- tetragonal ordered Rb1.5K0.5S in #115: r²SCAN+rVV10 phonon contribution to the Helmholtz free energy (T = 50 K) 18 meV per atom, phonon contribution to the Helmholtz free energy (T = 100 K) 11 meV per atom, phonon contribution to the Helmholtz free energy (T = 200 K) -18 meV per atom, phonon contribution to the Helmholtz free energy (T = 298 K) -59 meV per atom, phonon contribution to the Helmholtz free energy (T = 600 K) -229 meV per atom, phonon contribution to the Helmholtz free energy (T = 1000 K) -515 meV per atom
- tetragonal Mg4VO5 in #87, collinear up-up-down state: r2SCAN net magnetic moment μ 0.1 μ_B/atom
- trigonal LiCdRuF6 in #163: r2SCAN depth of the other spin channel's band edge below the valence band maximum 0.40 eV, spin splitting between the conduction band edges 1.20 eV
- tetragonal Cu2AlBS4 in #82, vacant sulfur site: r²SCAN with HSE06 band edges zero-phonon line for hole capture in charge state -1 2.31 eV, reorganisation energy λ for hole capture by a centre of charge -1 0.27 eV, mean phonon energy E_ph for capture of a hole by the -1 charge state 44 meV, lower bound to the Huang-Rhys S factor for hole capture at a centre in charge state -1 6.0, classical barrier ΔE_b for non-radiative hole capture in the -1 charge state 3.93 eV, luminescence peak if a centre of charge -1 captures a hole radiatively 2.05 eV
- orthorhombic K5OBrCl2 in #71: r²SCAN+rVV10 shifted to the HSE06 gap refractive index along the a axis at 589 nm 1.59, RI at 589 nm (along b) 1.61, refractive index at 589 nm for light polarized along c 1.59
- cubic Rb2CuFeCl6 in #225: r²SCAN+U average volume of rubidium atoms by Bader partitioning 26.3 Å^3, average volume of copper atoms by Bader partitioning 11.7 Å^3, average volume of iron atoms by Bader partitioning 9.7 Å^3, average volume of chlorine atoms by Bader partitioning 27.7 Å^3
- GeSi3O8 in P3221, at 600 K: r2SCAN cubic-to-harmonic force ratio in percent at classical thermal displacements 18, % of heat-carrying phonon scattering from 4ph processes 35, coherences' conductivity κ_C as a percentage of total lattice thermal conductivity 36
- tetragonal AgGa3P2Se2 in #115: TASK excess of the minimum direct energy gap over E_g (DFT, TASK functional) 0.00 eV
- Mo2C(101) [Pbcn] on BaZnO2(10-10) [P3121]: r²SCAN+rVV10 smallest cross-interface atomic separation 1.85 Å, interface dipole 0.34 eV
- monoclinic Rb2Cd2SeS2 in #12: r²SCAN+rVV10 ΔE_hull 56 meV per atom, cohesive energy of the solid 2.92 eV/atom, ρ 4.24 g/cm³
- tetragonal niobium pentoxide in #92, (101) surface plane, on: cation: r2SCAN energy of adsorption of H2O at a metal or metalloid ion site -1.14 eV, energy of adsorption of NH3 at a metal or metalloid ion site -1.45 eV, E_ads(H2O) − E_ads(NH3) on a metal or metalloid ion 0.31 eV
- cubic tetracalcium trialuminate in #217, silicon substituting for aluminum: r²SCAN with HSE06 band edges donor level (+/0) above E_v 5.40 eV, donor level (+/0) below E_c 0.16 eV
- triclinic Cs2MoI4Cl2 in #2: r²SCAN+U+rVV10 electron effective mass along a direction 13° from [1−10] 0.55 m_0, electron effective mass along a direction 22° from [110] 1.6 m_0, electron effective mass along a direction 12° from the reciprocal axis c* 13 m_0
- tetragonal NaAg2Cd4 in #139: r2SCAN average volume of sodium atoms by Bader partitioning 9.8 Å^3, average volume of silver atoms by Bader partitioning 21.0 Å^3, average volume of cadmium atoms by Bader partitioning 24.1 Å^3
- a-Hf–Al–Sr–O–N (23.2 at.% Hf, 9.9 at.% Al, 9.9 at.% Sr, 28.5 at.% O and 28.5 at.% N): r²SCAN+rVV10 (remark: a learned potential made the glass; this method failed its lab check; its conductivities tend to be low) vibrational thermal conductivity at 100 K in the Allen–Feldman model 0.344 W/(m K), vibrational thermal conductivity at 150 K in the Allen–Feldman model 0.451 W/(m K), vibrational thermal conductivity at 200 K in the Allen–Feldman model 0.533 W/(m K), vibrational thermal conductivity at 250 K in the Allen–Feldman model 0.595 W/(m K), vibrational thermal conductivity at 400 K in the Allen–Feldman model 0.699 W/(m K), vibrational thermal conductivity at 500 K in the Allen–Feldman model 0.733 W/(m K)
- orthorhombic cobalt digermanide in #64, -1.5% (001) biaxial strain: PBEsol min. optical phonon freq. at Γ (imag. as negative) 117.2 cm-1